Computed values

Task: estimate the r²SCAN result for SrMg₅Sb₄ in P3̄m1.
Answer: conventional cell volume (Z = 1) 282.9 Å³ and volume per atom 28.29 Å³

Q: What does r²SCAN give for TaCd₃ in Pm3̄m?
A: The unit cell volume (4 atoms) is 77.51 Å³ and the volume per atom is 19.38 Å³.

Task: estimate the LDA result for GaSe in Fm3̄m.
Answer: unit cell volume 155.7 Å³ and number of formula units Z 4

Task: estimate the AM05 result for D03 Mn₃Si.
Answer: cell volume 170.1 Å³, number of formula units Z 4 and volume per atom 10.63 Å³